Q: What does hybrid DFT (HSE06) give for NiPtIr2 (space group #63) (remark: doubtful: it includes the strain energy of another functional's geometry)?
A: The total-energy difference E − E_I-4m2 is 98.68 meV atom⁻¹.